| Compound | Symmetry | System | Functional | Remark | Result |
|---|---|---|---|---|---|
| skutterudite rhodium triarsenide | - | positive charge carriers (holes) | r2SCAN + spin-orbit coupling | The undoped crystal's own electrons and holes change the coefficient by 10 μV/K or more up to 10¹⁸ per cm³ at 300 K, up to 10¹⁹ at 600 K and up to 10¹⁹ at 900 K, and the second set's often at heavier doping and lower temperature too. Those values hang on the gap, and on giving electrons and holes the same relaxation time. r2SCAN can close a real gap. HSE06 gives these bands a gap of 0.04 eV | Seebeck coefficient at 300 K and a carrier concentration of 1e+18 cm⁻³ 43 μV K⁻¹; Seebeck coefficient at 300 K and a carrier concentration of 1e+19 cm⁻³ 69 μV K⁻¹; Seebeck coefficient at 300 K and a carrier concentration of 1e+20 cm⁻³ 27 μV K⁻¹ |
| cuprostibite (dicopper antimonide) | - | electron carriers | r2SCAN + spin-orbit coupling | The undoped crystal's own electrons and holes change the coefficient by 10 μV/K or more up to 10²¹ per cm³ at 300 K, up to 10²¹ at 600 K and up to 10²¹ at 900 K, and the second set's often at heavier doping and lower temperature too. Those values, of which some even have their sign reversed, hang on the overlap, and on giving electrons and holes the same relaxation time. r2SCAN can close a real gap | Seebeck coefficient at 300 K and a carrier concentration of 1e+18 cm⁻³ 2 μV K⁻¹; Seebeck coefficient at 300 K and a carrier concentration of 1e+19 cm⁻³ 2 μV K⁻¹; Seebeck coefficient at 300 K and a carrier concentration of 1e+20 cm⁻³ 2 μV K⁻¹; Seebeck coefficient at 300 K and a carrier concentration of 1e+21 cm⁻³ 2 μV K⁻¹ |
| strontium hexafluorosilicate (SrSiF6) | R-3m, #166 | positive charge carriers (holes) | r2SCAN + spin-orbit coupling | - | Seebeck coefficient at 300 K and a carrier concentration of 1e+18 cm⁻³ 647 μV K⁻¹; Seebeck coefficient at 300 K and a carrier concentration of 1e+19 cm⁻³ 449 μV K⁻¹; Seebeck coefficient at 300 K and a carrier concentration of 1e+20 cm⁻³ 256 μV K⁻¹; Seebeck coefficient at 300 K and a carrier concentration of 1e+21 cm⁻³ 93 μV K⁻¹ |
| Cs2Ni3Se4 | Fmmm, #69 | electron carriers | r2SCAN + spin-orbit coupling | The undoped crystal's own electrons and holes change the coefficient by 10 μV/K or more up to 10¹⁸ per cm³ at 600 K and up to 10¹⁹ at 900 K, and the second set's often at heavier doping and lower temperature too. Those values hang on the gap, and on giving electrons and holes the same relaxation time. r2SCAN usually makes a gap too narrow. HSE06 gives these bands a gap of 1.93 eV | Seebeck coefficient at 300 K and a carrier concentration of 1e+18 cm⁻³ -669 μV K⁻¹; Seebeck coefficient at 300 K and a carrier concentration of 1e+19 cm⁻³ -471 μV K⁻¹; Seebeck coefficient at 300 K and a carrier concentration of 1e+20 cm⁻³ -280 μV K⁻¹; Seebeck coefficient at 300 K and a carrier concentration of 1e+21 cm⁻³ -108 μV K⁻¹ |
| SrTiF6 | Fm-3m | holes | r2SCAN + spin-orbit coupling | The holes are so heavy that they may hop rather than move in bands, which the calculation assumes | Seebeck coefficient at 300 K and a carrier concentration of 1e+18 cm⁻³ 853 μV K⁻¹; Seebeck coefficient at 300 K and a carrier concentration of 1e+19 cm⁻³ 654 μV K⁻¹; Seebeck coefficient at 300 K and a carrier concentration of 1e+20 cm⁻³ 456 μV K⁻¹; Seebeck coefficient at 300 K and a carrier concentration of 1e+21 cm⁻³ 258 μV K⁻¹ |
| Zn3GaB6PO12 | R3m, #160 | positive charge carriers (holes) | HSE06 + spin-orbit coupling | - | Seebeck coefficient at 300 K and a carrier concentration of 1e+18 cm⁻³ 785 μV K⁻¹; Seebeck coefficient at 300 K and a carrier concentration of 1e+19 cm⁻³ 587 μV K⁻¹; Seebeck coefficient at 300 K and a carrier concentration of 1e+20 cm⁻³ 388 μV K⁻¹; Seebeck coefficient at 300 K and a carrier concentration of 1e+21 cm⁻³ 187 μV K⁻¹ |
| Li3PrBi2 | P-3m1, #164 | electron carriers | r2SCAN + spin-orbit coupling | The undoped crystal's own electrons and holes change the coefficient by 10 μV/K or more up to 10²¹ per cm³ at 300 K, up to 10²¹ at 600 K and up to 10²¹ at 900 K, and the second set's often at heavier doping and lower temperature too. Those values hang on the overlap, and on giving electrons and holes the same relaxation time. r2SCAN can close a real gap. In the DFT code and without spin-orbit coupling, HSE06 gives these bands no gap | Seebeck coefficient at 300 K and a carrier concentration of 1e+18 cm⁻³ -13 μV K⁻¹; Seebeck coefficient at 300 K and a carrier concentration of 1e+19 cm⁻³ -13 μV K⁻¹; Seebeck coefficient at 300 K and a carrier concentration of 1e+20 cm⁻³ -17 μV K⁻¹; Seebeck coefficient at 300 K and a carrier concentration of 1e+21 cm⁻³ -34 μV K⁻¹ |
| Ruddlesden–Popper NaLaTiO4 | - | electron carriers | HSE06 + spin-orbit coupling | - | Seebeck coefficient at 300 K and a carrier concentration of 1e+18 cm⁻³ -562 μV K⁻¹; Seebeck coefficient at 300 K and a carrier concentration of 1e+19 cm⁻³ -364 μV K⁻¹; Seebeck coefficient at 300 K and a carrier concentration of 1e+20 cm⁻³ -167 μV K⁻¹; Seebeck coefficient at 300 K and a carrier concentration of 1e+21 cm⁻³ -26 μV K⁻¹ |
| calcium fluoride (CaF2) | Fm-3m, #225 | electron carriers | HSE06 + spin-orbit coupling | - | Seebeck coefficient at 300 K and a carrier concentration of 1e+18 cm⁻³ -418 μV K⁻¹; Seebeck coefficient at 300 K and a carrier concentration of 1e+19 cm⁻³ -226 μV K⁻¹; Seebeck coefficient at 300 K and a carrier concentration of 1e+20 cm⁻³ -75 μV K⁻¹ |
| LuAP (LuAlO3) | I4/mcm, #140 | electron carriers | HSE06 + spin-orbit coupling | - | Seebeck coefficient at 300 K and a carrier concentration of 1e+18 cm⁻³ -449 μV K⁻¹; Seebeck coefficient at 300 K and a carrier concentration of 1e+19 cm⁻³ -255 μV K⁻¹; Seebeck coefficient at 300 K and a carrier concentration of 1e+20 cm⁻³ -92 μV K⁻¹; Seebeck coefficient at 300 K and a carrier concentration of 1e+21 cm⁻³ -21 μV K⁻¹ |
| Ba3Sc2F12 | P4/mbm | holes | r2SCAN + spin-orbit coupling | The holes are so heavy that they may hop rather than move in bands, which the calculation assumes | Seebeck coefficient at 300 K and a carrier concentration of 1e+18 cm⁻³ 712 μV K⁻¹; Seebeck coefficient at 300 K and a carrier concentration of 1e+19 cm⁻³ 514 μV K⁻¹; Seebeck coefficient at 300 K and a carrier concentration of 1e+20 cm⁻³ 319 μV K⁻¹; Seebeck coefficient at 300 K and a carrier concentration of 1e+21 cm⁻³ 144 μV K⁻¹ |
| half-Heusler LuNiSb | F-43m | electrons | HSE06 + spin-orbit coupling | - | Seebeck coefficient at 300 K and a carrier concentration of 1e+18 cm⁻³ -566 μV K⁻¹; Seebeck coefficient at 300 K and a carrier concentration of 1e+19 cm⁻³ -379 μV K⁻¹; Seebeck coefficient at 300 K and a carrier concentration of 1e+20 cm⁻³ -186 μV K⁻¹; Seebeck coefficient at 300 K and a carrier concentration of 1e+21 cm⁻³ -47 μV K⁻¹ |
| KNaS2O7 | P-1, #2 | positive charge carriers (holes) | r2SCAN + spin-orbit coupling | The holes are so heavy that they may hop rather than move in bands, which the calculation assumes | Seebeck coefficient at 300 K and a carrier concentration of 1e+18 cm⁻³ 793 μV K⁻¹; Seebeck coefficient at 300 K and a carrier concentration of 1e+19 cm⁻³ 595 μV K⁻¹; Seebeck coefficient at 300 K and a carrier concentration of 1e+20 cm⁻³ 397 μV K⁻¹; Seebeck coefficient at 300 K and a carrier concentration of 1e+21 cm⁻³ 203 μV K⁻¹ |
| pyrite-type zinc disulfide | - | positive charge carriers (holes) | r2SCAN + spin-orbit coupling | - | Seebeck coefficient at 300 K and a carrier concentration of 1e+18 cm⁻³ 549 μV K⁻¹; Seebeck coefficient at 300 K and a carrier concentration of 1e+19 cm⁻³ 352 μV K⁻¹; Seebeck coefficient at 300 K and a carrier concentration of 1e+20 cm⁻³ 166 μV K⁻¹; Seebeck coefficient at 300 K and a carrier concentration of 1e+21 cm⁻³ 46 μV K⁻¹ |
| Pb(OH)Cl | C2/m | holes | HSE06 + spin-orbit coupling | - | Seebeck coefficient at 300 K and a carrier concentration of 1e+18 cm⁻³ 586 μV K⁻¹; Seebeck coefficient at 300 K and a carrier concentration of 1e+19 cm⁻³ 388 μV K⁻¹; Seebeck coefficient at 300 K and a carrier concentration of 1e+20 cm⁻³ 194 μV K⁻¹; Seebeck coefficient at 300 K and a carrier concentration of 1e+21 cm⁻³ 50 μV K⁻¹ |
| calcium pyrotantalate (Ca2Ta2O7) | C2/m, #12 | positive charge carriers (holes) | HSE06 + spin-orbit coupling | - | Seebeck coefficient at 300 K and a carrier concentration of 1e+18 cm⁻³ 640 μV K⁻¹; Seebeck coefficient at 300 K and a carrier concentration of 1e+19 cm⁻³ 444 μV K⁻¹; Seebeck coefficient at 300 K and a carrier concentration of 1e+20 cm⁻³ 260 μV K⁻¹; Seebeck coefficient at 300 K and a carrier concentration of 1e+21 cm⁻³ 137 μV K⁻¹ |
| calcium scandate (CaSc2O4) | Fd-3m, #227 | electron carriers | r2SCAN + spin-orbit coupling | - | Seebeck coefficient at 300 K and a carrier concentration of 1e+18 cm⁻³ -540 μV K⁻¹; Seebeck coefficient at 300 K and a carrier concentration of 1e+19 cm⁻³ -343 μV K⁻¹; Seebeck coefficient at 300 K and a carrier concentration of 1e+20 cm⁻³ -158 μV K⁻¹; Seebeck coefficient at 300 K and a carrier concentration of 1e+21 cm⁻³ -45 μV K⁻¹ |
| NaCl-type yttrium antimonide | - | positive charge carriers (holes) | HSE06 + spin-orbit coupling | - | Seebeck coefficient at 300 K and a carrier concentration of 1e+18 cm⁻³ -9 μV K⁻¹; Seebeck coefficient at 300 K and a carrier concentration of 1e+19 cm⁻³ -8 μV K⁻¹; Seebeck coefficient at 300 K and a carrier concentration of 1e+20 cm⁻³ -8 μV K⁻¹; Seebeck coefficient at 300 K and a carrier concentration of 1e+21 cm⁻³ 6 μV K⁻¹ |
| baddeleyite-type tantalum oxynitride | - | positive charge carriers (holes) | r2SCAN + spin-orbit coupling | - | Seebeck coefficient at 300 K and a carrier concentration of 1e+18 cm⁻³ 664 μV K⁻¹; Seebeck coefficient at 300 K and a carrier concentration of 1e+19 cm⁻³ 466 μV K⁻¹; Seebeck coefficient at 300 K and a carrier concentration of 1e+20 cm⁻³ 274 μV K⁻¹; Seebeck coefficient at 300 K and a carrier concentration of 1e+21 cm⁻³ 128 μV K⁻¹ |
| RbC2N7O6 | P-1, #2 | electron carriers | HSE06 + spin-orbit coupling | The electrons are so heavy that they may hop rather than move in bands, which the calculation assumes | Seebeck coefficient at 300 K and a carrier concentration of 1e+18 cm⁻³ -718 μV K⁻¹; Seebeck coefficient at 300 K and a carrier concentration of 1e+19 cm⁻³ -520 μV K⁻¹; Seebeck coefficient at 300 K and a carrier concentration of 1e+20 cm⁻³ -321 μV K⁻¹; Seebeck coefficient at 300 K and a carrier concentration of 1e+21 cm⁻³ -113 μV K⁻¹ |
| tetragonal TlS | I4/mcm | holes | r2SCAN + spin-orbit coupling | The undoped crystal's own electrons and holes change the coefficient by 10 μV/K or more up to 10¹⁸ per cm³ at 600 K and up to 10¹⁹ at 900 K, and the second set's often at heavier doping and lower temperature too. Those values, of which some even have their sign reversed, hang on the gap, and on giving electrons and holes the same relaxation time. r2SCAN usually makes a gap too narrow. HSE06 gives these bands a gap of 1.04 eV | Seebeck coefficient at 300 K and a carrier concentration of 1e+18 cm⁻³ 419 μV K⁻¹; Seebeck coefficient at 300 K and a carrier concentration of 1e+19 cm⁻³ 227 μV K⁻¹; Seebeck coefficient at 300 K and a carrier concentration of 1e+20 cm⁻³ 76 μV K⁻¹ |
| Fe2P-type Pt2Ge | P-62m, #189 | positive charge carriers (holes) | r2SCAN + spin-orbit coupling | The undoped crystal's own electrons and holes change the coefficient by 10 μV/K or more up to 10²¹ per cm³ at 300 K, up to 10²¹ at 600 K and up to 10²¹ at 900 K, and the second set's often at heavier doping and lower temperature too. Those values hang on the overlap, and on giving electrons and holes the same relaxation time. HSE06 gives these bands no gap | Seebeck coefficient at 300 K and a carrier concentration of 1e+18 cm⁻³ 3 μV K⁻¹; Seebeck coefficient at 300 K and a carrier concentration of 1e+19 cm⁻³ 3 μV K⁻¹; Seebeck coefficient at 300 K and a carrier concentration of 1e+20 cm⁻³ 3 μV K⁻¹; Seebeck coefficient at 300 K and a carrier concentration of 1e+21 cm⁻³ 3 μV K⁻¹ |
| CaSc2S4 | Pnma, #62 | electron carriers | r2SCAN + spin-orbit coupling | - | Seebeck coefficient at 300 K and a carrier concentration of 1e+18 cm⁻³ -469 μV K⁻¹; Seebeck coefficient at 300 K and a carrier concentration of 1e+19 cm⁻³ -274 μV K⁻¹; Seebeck coefficient at 300 K and a carrier concentration of 1e+20 cm⁻³ -107 μV K⁻¹; Seebeck coefficient at 300 K and a carrier concentration of 1e+21 cm⁻³ -41 μV K⁻¹ |
| IrAsP | P21/c | holes | HSE06 + spin-orbit coupling | - | Seebeck coefficient at 300 K and a carrier concentration of 1e+18 cm⁻³ 448 μV K⁻¹; Seebeck coefficient at 300 K and a carrier concentration of 1e+19 cm⁻³ 256 μV K⁻¹; Seebeck coefficient at 300 K and a carrier concentration of 1e+20 cm⁻³ 110 μV K⁻¹; Seebeck coefficient at 300 K and a carrier concentration of 1e+21 cm⁻³ 50 μV K⁻¹ |
| ScNbO4 | C2/m | holes | HSE06 + spin-orbit coupling | The holes are so heavy that they may hop rather than move in bands, which the calculation assumes | Seebeck coefficient at 300 K and a carrier concentration of 1e+18 cm⁻³ 820 μV K⁻¹; Seebeck coefficient at 300 K and a carrier concentration of 1e+19 cm⁻³ 622 μV K⁻¹; Seebeck coefficient at 300 K and a carrier concentration of 1e+20 cm⁻³ 423 μV K⁻¹; Seebeck coefficient at 300 K and a carrier concentration of 1e+21 cm⁻³ 223 μV K⁻¹ |
| K2BaMo2O8 | R-3m, #166 | electron carriers | HSE06 + spin-orbit coupling | - | Seebeck coefficient at 300 K and a carrier concentration of 1e+18 cm⁻³ -706 μV K⁻¹; Seebeck coefficient at 300 K and a carrier concentration of 1e+19 cm⁻³ -508 μV K⁻¹; Seebeck coefficient at 300 K and a carrier concentration of 1e+20 cm⁻³ -312 μV K⁻¹; Seebeck coefficient at 300 K and a carrier concentration of 1e+21 cm⁻³ -127 μV K⁻¹ |
| Sr3P6O6N8 | P-3, #147 | positive charge carriers (holes) | HSE06 + spin-orbit coupling | - | Seebeck coefficient at 300 K and a carrier concentration of 1e+18 cm⁻³ 608 μV K⁻¹; Seebeck coefficient at 300 K and a carrier concentration of 1e+19 cm⁻³ 409 μV K⁻¹; Seebeck coefficient at 300 K and a carrier concentration of 1e+20 cm⁻³ 212 μV K⁻¹; Seebeck coefficient at 300 K and a carrier concentration of 1e+21 cm⁻³ 44 μV K⁻¹ |
| La3BO3N2 | Pnma, #62 | electron carriers | r2SCAN + spin-orbit coupling | - | Seebeck coefficient at 300 K and a carrier concentration of 1e+18 cm⁻³ -442 μV K⁻¹; Seebeck coefficient at 300 K and a carrier concentration of 1e+19 cm⁻³ -248 μV K⁻¹; Seebeck coefficient at 300 K and a carrier concentration of 1e+20 cm⁻³ -91 μV K⁻¹ |
| alumotantite (aluminum tantalate) | - | electron carriers | HSE06 + spin-orbit coupling | - | Seebeck coefficient at 300 K and a carrier concentration of 1e+18 cm⁻³ -602 μV K⁻¹; Seebeck coefficient at 300 K and a carrier concentration of 1e+19 cm⁻³ -405 μV K⁻¹; Seebeck coefficient at 300 K and a carrier concentration of 1e+20 cm⁻³ -215 μV K⁻¹; Seebeck coefficient at 300 K and a carrier concentration of 1e+21 cm⁻³ -61 μV K⁻¹ |
| γ-tellurium dioxide | - | positive charge carriers (holes) | r2SCAN + spin-orbit coupling | - | Seebeck coefficient at 300 K and a carrier concentration of 1e+18 cm⁻³ 697 μV K⁻¹; Seebeck coefficient at 300 K and a carrier concentration of 1e+19 cm⁻³ 499 μV K⁻¹; Seebeck coefficient at 300 K and a carrier concentration of 1e+20 cm⁻³ 302 μV K⁻¹; Seebeck coefficient at 300 K and a carrier concentration of 1e+21 cm⁻³ 118 μV K⁻¹ |
| WTeO6 | R-3, #148 | positive charge carriers (holes) | HSE06 + spin-orbit coupling | - | Seebeck coefficient at 300 K and a carrier concentration of 1e+18 cm⁻³ 735 μV K⁻¹; Seebeck coefficient at 300 K and a carrier concentration of 1e+19 cm⁻³ 537 μV K⁻¹; Seebeck coefficient at 300 K and a carrier concentration of 1e+20 cm⁻³ 338 μV K⁻¹; Seebeck coefficient at 300 K and a carrier concentration of 1e+21 cm⁻³ 145 μV K⁻¹ |
| potassium arsenide (K3As) | P63/mmc, #194 | electron carriers | r2SCAN + spin-orbit coupling | The undoped crystal's own electrons and holes change the coefficient by 10 μV/K or more up to 10¹⁸ per cm³ at 600 K and up to 10¹⁹ at 900 K, and the second set's often at heavier doping and lower temperature too. Those values hang on the gap, and on giving electrons and holes the same relaxation time. r2SCAN usually makes a gap too narrow. HSE06 gives these bands a gap of 0.71 eV | Seebeck coefficient at 300 K and a carrier concentration of 1e+18 cm⁻³ -265 μV K⁻¹; Seebeck coefficient at 300 K and a carrier concentration of 1e+19 cm⁻³ -104 μV K⁻¹; Seebeck coefficient at 300 K and a carrier concentration of 1e+20 cm⁻³ -31 μV K⁻¹ |